Calculated properties

We ran DFT-r2SCAN on 413 MAX phase AlTi4N3 and found that its elastic constant C11 is 438 GPa and its elastic constant C33 is 395 GPa. When tetragonal NbRh2Fe (space group P4/mmm) is calculated with DFT-PBEsol (remark: doubtful: the cell is unstable against strain in DFT), the elastic constant C11 is 230.0 GPa, the elastic constant C12 is 303.9 GPa, the elastic constant C13 is 148.8 GPa, the elastic constant C33 is 415.7 GPa and the elastic constant C44 is 85.36 GPa. We ran DFT-PBEsol on MgTa2Zr (space group P4mm) (remark: doubtful: the cell is unstable against strain in DFT) and found that its elastic constant C11 is 177.4 GPa, its elastic constant C12 is 107.0 GPa, its elastic constant C13 is 67.43 GPa, its elastic constant C33 is 190.9 GPa and its elastic constant C44 is 35.15 GPa. When NaLiO2 (space group P-6m2) is calculated with SevenNet-l3i5 (machine-learned potential), the elastic constant C11 is -122.9 GPa, the elastic constant C12 is 359.0 GPa, the elastic constant C13 is -2.73 GPa, the elastic constant C33 is 105.2 GPa and the elastic constant C44 is -9.51 GPa.